Simulation summary

Y2Cu2Sn in Cmmm; r2SCAN; total spin moment 0.00 μB/formula unit
Cu3Si5P8 in Pmm2; r2SCAN; total spin moment 0.00 μB/formula unit
NaMnBi in P4/nmm; PBEsol; total spin moment 0.00 μB/formula unit
NaSr3Ti4O12 in Im-3m; r2SCAN (remark: the magnetic order is undecided); total spin moment 0.97 μB/formula unit
MgCdSeS in P3m1; r2SCAN+rVV10; total spin moment 0.00 μB/formula unit
RbCdAs3O6 in Ama2; r2SCAN; total spin moment 0.00 μB/formula unit
BaRhAsO6 in P312; r2SCAN+rVV10 (remark: other calculations of this phase find no net moment); total spin moment 2.00 μB/formula unit
Li3Rh in Fm-3m; r2SCAN; total spin moment 0.00 μB/formula unit
MnGaGe in P4/nmm; PBEsol (remark: other calculations of this phase find no net moment); total spin moment 2.12 μB/formula unit
Na2W3O9 in P-3m1; r2SCAN; total spin moment 0.00 μB/formula unit
Ti2V2O7 in C2/m; r2SCAN+U; total spin moment 0.00 μB/formula unit
Ba2SrAlGe2 in Ibam; r2SCAN; total spin moment 0.98 μB/formula unit